Within r²SCAN, TaNbWMo [P4mm] is found to have a phonon-limited in-plane resistivity ρab at 300 K of 4.980 μΩ·cm, a ρc (phonon-limited, 300 K) of 5.284 μΩ·cm, an electron-phonon coupling constant λ of 0.276 and a conduction-electron mean free path at 300 K of 15.14 nm.
Within r²SCAN, Fe2LaP2 [I4/mmm] is found to have a ΔEf of -0.92 eV/atom.